DFT results

According to r²SCAN, TaNiPt6 intermetallic (Fmmm, #69) has a field gradient Vzz (Ta) of 11.0 ×10²¹ V/m², a quadrupole coupling size (Ta) of 845 MHz, a highest NQR line (Ta) of 180 MHz and a field gradient Vzz (Ni) of -4.26 ×10²¹ V/m².

According to r2SCAN+U+rVV10, InVF2 (R-3m) has a field gradient Vzz (In) of 14.9 ×10²¹ V/m², a field gradient's asymmetry (In) of 0.08, a quadrupole coupling size (In) of 278 MHz, a highest NQR line (In) of 46.3 MHz, a field gradient Vzz (V) of 1.28 ×10²¹ V/m² and a field gradient's asymmetry (V) of 0.23.

At the r²SCAN level, the magnesium ruthenium phosphide Mg4Ru5P2 (Pbam, #55) shows a field gradient Vzz (P) of 2.80 ×10²¹ V/m² and a field gradient's asymmetry (P) of 0.01.

At the r2SCAN+U level, Cu3(OH)2F4 (P21/c, #14) shows a field gradient Vzz (O) of 7.91 ×10²¹ V/m², a field gradient's asymmetry (O) of 0.21, a quadrupole coupling size (O) of 4.89 MHz, a highest NQR line (O) of 1.46 MHz, a field gradient Vzz (H) of 3.38 ×10²¹ V/m² and a field gradient's asymmetry (H) of 0.02.

At the r2SCAN+U level, NaMnMoF6 (P-31c) shows a field gradient Vzz (Na) of 0.32 ×10²¹ V/m², a field gradient's asymmetry (Na) of 0.00, a quadrupole coupling size (Na) of 0.814 MHz, a highest NQR line (Na) of 0.407 MHz, a field gradient Vzz (Mn) of 3.15 ×10²¹ V/m² and a field gradient's asymmetry (Mn) of 0.00.

According to r2SCAN+rVV10, the strontium silver bismuth sulfide Sr2AgBiS4 (P2/m, #10) has a field gradient Vzz (Ag) of 2.84 ×10²¹ V/m², a field gradient's asymmetry (Ag) of 0.20, a field gradient Vzz (Bi) of -20.0 ×10²¹ V/m², a field gradient's asymmetry (Bi) of 0.06, a quadrupole coupling size (Bi) of 204 MHz and a highest NQR line (Bi) of 34.0 MHz.

According to r²SCAN, RhIr (C2/m) has a field gradient Vzz (Rh) of -0.90 ×10²¹ V/m².

At the r²SCAN level, Pd8Si2Sb (C2/m, #12) shows a field gradient Vzz (Si) of -1.02 ×10²¹ V/m², a field gradient's asymmetry (Si) of 0.07, a field gradient Vzz (Sb) of -10.8 ×10²¹ V/m², a field gradient's asymmetry (Sb) of 0.86, a quadrupole coupling size (Sb) of 142 MHz and a highest NQR line (Sb) of 38.3 MHz.

According to r²SCAN, YRhAl2 intermetallic (Cmcm, #63) has a field gradient Vzz (Y) of -8.25 ×10²¹ V/m², a field gradient's asymmetry (Y) of 0.82, a field gradient Vzz (Rh) of 5.16 ×10²¹ V/m², a field gradient's asymmetry (Rh) of 0.67, a field gradient Vzz (Al) of 2.28 ×10²¹ V/m² and a field gradient's asymmetry (Al) of 0.22.

According to r2SCAN+rVV10, Ag2SnTe2Se (Cmc21) has a field gradient Vzz (Ag) of -2.25 ×10²¹ V/m², a field gradient's asymmetry (Ag) of 0.97, a field gradient Vzz (Sn) of -12.6 ×10²¹ V/m², a field gradient's asymmetry (Sn) of 0.57, a field gradient Vzz (Te) of 48.8 ×10²¹ V/m² and a field gradient's asymmetry (Te) of 0.02.

At the r²SCAN level, Ti2Nb2Ir intermetallic (I4/mmm, #139) shows a field gradient Vzz (Ti) of 0.03 ×10²¹ V/m², a field gradient Vzz (Nb) of 4.15 ×10²¹ V/m², a field gradient's asymmetry (Nb) of 0.00, a quadrupole coupling size (Nb) of 32.1 MHz and a highest NQR line (Nb) of 5.36 MHz.

According to r²SCAN, Y3Co2Sn3 (Cmcm) has a field gradient Vzz (Co) of 4.48 ×10²¹ V/m², a field gradient's asymmetry (Co) of 0.47, a quadrupole coupling size (Co) of 45.5 MHz and a highest NQR line (Co) of 9.51 MHz.